Calculated properties

Q: What does DFT (PBEsol) give for ScHfSnN in P-3m1?
A: The conventional cell volume is 131.0 Å³ and the number of formula units Z is 2.

Q: What does r2SCAN meta-GGA give for tetragonal UNiSn$_{5}$ in P4/mmm?
A: The volume of the conventional unit cell (7 atoms) is 164.4 Å³.

Task: estimate the r2SCAN meta-GGA result for CaF2-type nickel disilicide.
Answer: conventional cell volume (12 atoms) 156.1 Å³ and volume per atom 13.01 Å³

Task: estimate the DFT (PBEsol) result for monoclinic Li$_{3}$MgRh$_{4}$Zn$_{4}$ in Cm.
Answer: cell volume V 317.9 Å³ and number of atoms in the cell 24

Task: estimate the MACE-MPA-0 (machine-learned potential) result for orthorhombic CrIr$_{2}$Zn in Cmmm.
Answer: unit cell volume 109.5 Å³, number of atoms in the cell 8 and volume per atom 13.69 Å³

Q: What does DFT (PBEsol) give for cubic Ti$_{4}$Pt$_{4}$Sn$_{3}$Pb in P-43m?
A: The unit-cell volume (12 atoms) is 236.0 Å³.

Q: What does PET-OMat-S+D3(BJ) (machine-learned potential) give for monoclinic BeAlSiP$_{3}$ in Cc?
A: The conventional cell volume (Z = 4) is 420.3 Å³.

Q: What does DFT (PBEsol) give for monoclinic PbSn$_{2}$Se$_{3}$ in P2$_{1}$/m?
A: The unit cell volume (12 atoms) is 322.3 Å³.

Task: estimate the TM result for Li2PtO3 in C2/m (remark: doubtful: the cell isn't fully relaxed).
Answer: cell volume (Z = 4) 221.1 Å³

Q: What does r2SCAN+rVV10 give for LaGaTe2 in P21/m?
A: The cell volume V is 234.9 Å³, the number of atoms in the cell is 8 and the volume per atom is 29.36 Å³.

Task: estimate the HSE06+D3 result for tetragonal Na$_{3}$WO$_{4}$Cl in P4/nmm.
Answer: conventional cell volume 286.4 Å³ and number of formula units Z 2

Task: estimate the r2SCAN+U result for NiRh2O4 in I41md.
Answer: conventional cell volume (Z = 4) 308.3 Å³

Q: What does DFT (PBE) give for chalcopyrite copper aluminium diselenide?
A: The unit-cell volume (Z = 4) is 355.7 Å³ and the volume per atom is 22.23 Å³.

Q: What does r2SCAN meta-GGA give for rhombohedral CuZnFe$_{4}$O$_{8}$ in R3m?
A: The unit cell volume (hexagonal axes) is 441.0 Å³ and the number of formula units Z is 3.

Task: estimate the r2SCAN meta-GGA result for rhombohedral BeZn$_{4}$SSe$_{4}$ in R3m.
Answer: volume of the unit cell (hexagonal axes) 629.7 Å³, number of formula units Z 3 and volume per atom 20.99 Å³

Q: What does vdW-DF-cx give for orthorhombic CdMg$_{3}$O$_{4}$ in Cmmm?
A: The volume of the conventional unit cell (16 atoms) is 170.4 Å³ and the volume per atom is 10.65 Å³.

Q: What does PET-OMat-S (machine-learned potential) give for AsBr₆Cs₂Rb in No. 225?
A: The cell volume V (Z = 4) is 1683 Å³.

Q: What does DFT (PBE) give for Cu3CoSb2 in P4mm (remark: doubtful)?
A: The unit-cell volume is 94.58 Å³, the number of formula units Z is 1 and the volume per atom is 15.76 Å³.

Task: estimate the MACE-MPA-0 (machine-learned potential) result for cubic LaGdB$_{12}$ in Fm-3m.
Answer: cell volume V (Z = 4) 571.0 Å³ and volume per atom 10.20 Å³

Task: estimate the EAM (force field) result for tetragonal CoAg in P4/nmm.
Answer: volume of the conventional unit cell (Z = 2) 56.90 Å³ and volume per atom 14.23 Å³

Task: estimate the DFT (PBEsol) result for ZrMoWTiO8 in Pm.
Answer: volume of the unit cell 137.1 Å³ and number of atoms in the cell 12

Task: estimate the DFT (PBEsol) result for tetragonal Zn$_{2}$SnSe$_{4}$ in I-4.
Answer: unit cell volume (Z = 2) 346.3 Å³ and volume per atom 24.74 Å³

Task: estimate the r2SCAN meta-GGA result for TiSnGeO6 in P-31c.
Answer: unit cell volume 188.3 Å³ and number of atoms in the cell 18

Q: What does DFT (PBEsol) give for trigonal SiGe$_{7}$ in P3m1?
A: The volume of the conventional unit cell is 180.3 Å³ and the number of formula units Z is 1.

Task: estimate the r2SCAN meta-GGA result for La2AgAl7 in P-4m2.
Answer: unit-cell volume 211.2 Å³ and number of formula units Z 1

Task: estimate the SCAN result for rock-salt silver(I) chloride.
Answer: unit-cell volume (Z = 4) 168.2 Å³

Task: estimate the DFT (PBE) result for rhombohedral BeGeAs$_{2}$ in R3m.
Answer: volume of the conventional unit cell (hexagonal axes) 244.5 Å³ and number of atoms in the cell 12

Task: estimate the DFT-LDA result for layered hexagonal aluminum nitride in P6$_{3}$/mmc.
Answer: unit-cell volume 37.91 Å³ and number of formula units Z 2

Q: What does r2SCAN meta-GGA give for tetragonal SnSi$_{11}$ in P-4m2?
A: The volume of the unit cell (Z = 1) is 254.0 Å³.

Q: What does r2SCAN meta-GGA give for tetragonal Hf$_{2}$RhIn$_{8}$ in P4/mmm?
A: The unit cell volume (11 atoms) is 239.5 Å³ and the volume per atom is 21.77 Å³.

Task: estimate the HISS result for rhombohedral Zr$_{2}$RuCo$_{3}$ in R-3m (remark: doubtful: the cells may be in different spin or electronic states, so their differences needn't come from the stated change).
Answer: unit-cell volume (hexagonal axes) 249.9 Å³ and number of atoms in the cell 18

Task: estimate the DFT-LDA result for monoclinic Hf$_{2}$HgI$_{2}$Br$_{2}$ in C2/m.
Answer: unit cell volume (14 atoms) 394.8 Å³